ZrTi2PtSi4 (Pm); PBEsol; unit cell volume (8 atoms): 122.9 Å³
chalcostibite copper antimony disulfide; r2SCAN; conventional cell volume: 335.8 Å³; number of atoms in the cell: 16
Ta4Nb5Rh (P4/mmm); PBEsol; unit cell volume (10 atoms): 171.7 Å³
NbVW (P-3m1); HISS (remark: doubtful: it relaxed to a cell whose proportions differ from the given one's by over 8%); cell volume: 93.21 Å³; number of atoms in the cell: 6
SrCd2H6 (C2/m); PBEsol; volume of the unit cell: 284.6 Å³; number of atoms in the cell: 18
GaAl2Sb3 (I-4m2); PET-OMAD-S (machine-learned potential); unit-cell volume: 347.2 Å³; number of formula units Z: 2
(NO2)ClO4 (C2/c); r2SCAN; cell volume (32 atoms): 426.6 Å³; volume per atom: 13.33 Å³
Ca3Lu2Ge3 (P63/mcm); r2SCAN; cell volume V: 410.7 Å³; number of formula units Z: 2
Ga2NP (P-6m2); PBE+D3(BJ); unit-cell volume (Z = 1): 78.14 Å³
half-Heusler TaFeSb (F-43m); r2SCAN; volume of the unit cell: 206.9 Å³; number of atoms in the cell: 12
In3P2 (R-3m); HSE06; cell volume V (hexagonal axes): 335.4 Å³; number of formula units Z: 3
ordered Sn0.25Si0.25Ge0.5 (Pmn21); HSE06; cell volume (8 atoms): 199.7 Å³; volume per atom: 24.97 Å³
Ir4CdAlB4 (C2/m); PBEsol; volume of the unit cell (Z = 2): 233.6 Å³; volume per atom: 11.68 Å³
CoAg2Cu (P4/mmm); SevenNet-0 (machine-learned potential); volume of the conventional unit cell (4 atoms): 58.95 Å³
LaIr5 (P6/mmm); LAK; cell volume (6 atoms): 110.4 Å³; volume per atom: 18.40 Å³
rock-salt tin selenide; LDA; volume of the conventional unit cell: 205.4 Å³; number of formula units Z: 4; volume per atom: 25.68 Å³
pyrite-type manganese diselenide; PBE0; volume of the unit cell: 268.8 Å³; number of atoms in the cell: 12
zinc germanium nitride (P21/c); PBEsol; volume of the conventional unit cell: 191.0 Å³; number of atoms in the cell: 16
L10 NiCu (P4/mmm); LDA; unit-cell volume: 20.77 Å³; number of formula units Z: 1; volume per atom: 10.38 Å³
Co6SiGe (Fm-3m); PBEsol; volume of the unit cell: 334.2 Å³; number of atoms in the cell: 32
Ca4Au4As3P (Fmm2); HSE06; volume of the conventional unit cell: 1078 Å³; number of formula units Z: 4
In2Ga2AsSb3 (Pm); PET-OMat-S (machine-learned potential); cell volume V: 252.2 Å³; number of formula units Z: 1; volume per atom: 31.52 Å³
Ba6Sr3In (P21/m); r2SCAN; conventional cell volume: 1176 Å³; number of atoms in the cell: 20; volume per atom: 58.80 Å³
K5CuSb2 (R-3m); PET-OMat-S (machine-learned potential); volume of the conventional unit cell (hexagonal axes): 883.6 Å³; number of formula units Z: 3
OsRhBeSi (I4/mmm); r2SCAN; volume of the unit cell (16 atoms): 187.2 Å³; volume per atom: 11.70 Å³
Dy2Cr2Fe12Al3 (R-3m); r2SCAN; conventional cell volume (hexagonal axes, Z = 3): 794.6 Å³
Ag6SeO6 (R-3); PBEsol; unit-cell volume (hexagonal axes): 522.5 Å³; number of formula units Z: 3
Co2VO4 (I41/amd); r2SCAN+U+rVV10; unit cell volume: 291.2 Å³; number of formula units Z: 4; volume per atom: 10.40 Å³
WAlS4 (P21/c); r2SCAN; unit cell volume: 221.3 Å³; number of formula units Z: 2; volume per atom: 18.44 Å³
Sc3O5 (C2/c); r2SCAN; unit cell volume (Z = 16): 1519 Å³; volume per atom: 11.87 Å³
LaLiO2 (R-3m); MACE-MPA-0 (machine-learned potential); conventional cell volume (hexagonal axes): 216.1 Å³; number of atoms in the cell: 12; volume per atom: 18.01 Å³
BeCd4Se4S (I-4); PBEsol; unit cell volume (Z = 2): 496.1 Å³